DFT results

compound; symmetry; case; theory; electronic DOS in a window of about ±0.2 eV centered on the Fermi energy [states/eV per atom]; energy difference ΔE with respect to the unstrained lattice [meV per atom]; ⟨σ_∥⟩ (tension positive) [GPa]
molybdenum phosphide (MoP2); C2/m; +3% biaxial (001) strain at constant perpendicular cell length; r2SCAN+D3(BJ); 0.276; 33.04; 11.31